First-principles data

At the DFT-r2SCAN level, rhombohedral CaAg₄P₂ (R3̄m) shows an average QTAIM atomic volume of Ca of 13.7 Å3, an average QTAIM atomic volume of Ag of 18.0 Å3 and an average QTAIM atomic volume of P of 22.9 Å3.
At the DFT-r2SCAN level, monoclinic La₃YCo (C2/m) shows an average QTAIM atomic volume of La of 34.9 Å3, an average QTAIM atomic volume of Y of 29.7 Å3 and an average QTAIM atomic volume of Co of 25.1 Å3.
At the DFT-r2SCAN level, La4Si3 (I-43d) shows an average QTAIM atomic volume of La of 24.7 Å3 and an average QTAIM atomic volume of Si of 35.1 Å3.
According to DFT-r2SCAN, ZrRh6In5 (Cmmm) has an average QTAIM atomic volume of Zr of 12.6 Å3, an average QTAIM atomic volume of Rh of 18.4 Å3 and an average QTAIM atomic volume of In of 15.2 Å3.
At the DFT-r2SCAN level, monoclinic Ag₅Zn₂Ga₁₂ (C2/m) shows an average QTAIM atomic volume of Ag of 20.4 Å3, an average QTAIM atomic volume of Zn of 17.1 Å3 and an average QTAIM atomic volume of Ga of 18.0 Å3.
At the DFT-r2SCAN level, orthorhombic Mg₆In₅Al (Immm) shows an average QTAIM atomic volume of Mg of 7.9 Å3, an average QTAIM atomic volume of In of 37.0 Å3 and an average QTAIM atomic volume of Al of 31.8 Å3.
According to DFT-r2SCAN, monoclinic La₂Fe₂C₂N (C2/m) has an average QTAIM atomic volume of La of 19.6 Å3, an average QTAIM atomic volume of Fe of 10.2 Å3, an average QTAIM atomic volume of C of 14.3 Å3 and an average QTAIM atomic volume of N of 11.6 Å3.
At the r2SCAN+U level, monoclinic CsMnPO₃F₃ (P2₁) shows an average QTAIM atomic volume of Cs of 36.3 Å3, an average QTAIM atomic volume of Mn of 7.9 Å3, an average QTAIM atomic volume of P of 2.8 Å3, an average QTAIM atomic volume of O of 15.5 Å3 and an average QTAIM atomic volume of F of 15.8 Å3.
According to DFT-r2SCAN, tetragonal RuPdGa₂ (P4/mmm) has an average QTAIM atomic volume of Ru of 16.7 Å3, an average QTAIM atomic volume of Pd of 16.1 Å3 and an average QTAIM atomic volume of Ga of 11.3 Å3.
At the DFT-r2SCAN level, cubic Cr₂FeAl (F4̄3m) shows an average QTAIM atomic volume of Cr of 12.8 Å3, an average QTAIM atomic volume of Fe of 16.1 Å3 and an average QTAIM atomic volume of Al of 8.8 Å3.
At the r2SCAN+U level, trigonal AcAlNpO₆ (P312) shows an average QTAIM atomic volume of Al of 3.3 Å3, an average QTAIM atomic volume of Ac of 22.7 Å3, an average QTAIM atomic volume of Np of 14.0 Å3 and an average QTAIM atomic volume of O of 15.1 Å3.
At the DFT-r2SCAN level, orthorhombic Sc₄ZnGaO (Cmcm) shows an average QTAIM atomic volume of Sc of 12.5 Å3, an average QTAIM atomic volume of Zn of 32.3 Å3, an average QTAIM atomic volume of Ga of 34.0 Å3 and an average QTAIM atomic volume of O of 11.8 Å3.
According to DFT-r2SCAN, NaC3O3N3H3Cl (P63/mmc) has an average QTAIM atomic volume of Na of 8.8 Å3, an average QTAIM atomic volume of C of 4.0 Å3, an average QTAIM atomic volume of O of 19.8 Å3, an average QTAIM atomic volume of N of 13.6 Å3, an average QTAIM atomic volume of H of 2.4 Å3 and an average QTAIM atomic volume of Cl of 33.9 Å3.
At the DFT-r2SCAN level, monoclinic ZnGa₄Al (C2/c) shows an average QTAIM atomic volume of Zn of 16.7 Å3, an average QTAIM atomic volume of Ga of 18.8 Å3 and an average QTAIM atomic volume of Al of 13.1 Å3.
According to r2SCAN+rVV10, tetragonal Ca₈As₅P (I4̄) has an average QTAIM atomic volume of Ca of 14.4 Å3, an average QTAIM atomic volume of As of 38.9 Å3 and an average QTAIM atomic volume of P of 37.2 Å3.
According to DFT-r2SCAN, cubic Ni₆Sn₂B (Fm3̄m) has an average QTAIM atomic volume of Ni of 11.5 Å3, an average QTAIM atomic volume of Sn of 15.8 Å3 and an average QTAIM atomic volume of B of 6.8 Å3.
According to DFT-r2SCAN, monoclinic Nb₃WB₄ (Pm) has an average QTAIM atomic volume of Nb of 12.4 Å3, an average QTAIM atomic volume of W of 14.4 Å3 and an average QTAIM atomic volume of B of 9.3 Å3.
At the DFT-r2SCAN level, orthorhombic La₃Zn₂Ga₉ (Immm) shows an average QTAIM atomic volume of La of 22.6 Å3, an average QTAIM atomic volume of Zn of 17.4 Å3 and an average QTAIM atomic volume of Ga of 20.0 Å3.
At the DFT-r2SCAN level, tetragonal Ca₂MnPt₄Ge₃ (P4̄m2) shows an average QTAIM atomic volume of Ca of 13.4 Å3, an average QTAIM atomic volume of Mn of 12.7 Å3, an average QTAIM atomic volume of Pt of 24.6 Å3 and an average QTAIM atomic volume of Ge of 16.4 Å3.
At the r2SCAN+rVV10 level, triclinic CsInBr₃ (P1̄) shows an average QTAIM atomic volume of Cs of 39.1 Å3, an average QTAIM atomic volume of In of 23.6 Å3 and an average QTAIM atomic volume of Br of 41.7 Å3.
According to DFT-r2SCAN, alpha-zirconium diantimonide has an average QTAIM atomic volume of Zr of 15.7 Å3 and an average QTAIM atomic volume of Sb of 29.3 Å3.
According to DFT-r2SCAN, rhombohedral strontium arsenate (Sr₃(AsO₄)₂) (R3̄m) has an average QTAIM atomic volume of Sr of 16.4 Å3, an average QTAIM atomic volume of As of 7.4 Å3 and an average QTAIM atomic volume of O of 14.6 Å3.
According to r2SCAN+U, trigonal SmCrTeO₆ (P3̄1c) has an average QTAIM atomic volume of Sm of 15.9 Å3, an average QTAIM atomic volume of Cr of 7.7 Å3, an average QTAIM atomic volume of Te of 8.4 Å3 and an average QTAIM atomic volume of O of 13.8 Å3.
According to DFT-r2SCAN, tetragonal Mn₃Ge₅ (P4̄n2) has an average QTAIM atomic volume of Mn of 11.6 Å3 and an average QTAIM atomic volume of Ge of 17.1 Å3.